Calculated properties

Q: What does r²SCAN give for Nb2RhIr3 [Cmmm, no. 65]?
A: The unit cell volume is 181.8 Å³ and the number of formula units Z is 2.

Q: What does GGA-PBEsol give for YGa2Si2 [P-3m1]?
A: The unit-cell volume is 97.88 Å³ and the number of atoms in the cell is 5.

Q: What does r²SCAN give for SrGeTa2O8 [C2/m, no. 12]?
A: The unit cell volume (Z = 2) is 360.0 Å³.

Q: What does optB88-vdW give for fcc Rh?
A: The volume of the conventional unit cell (4 atoms) is 56.18 Å³.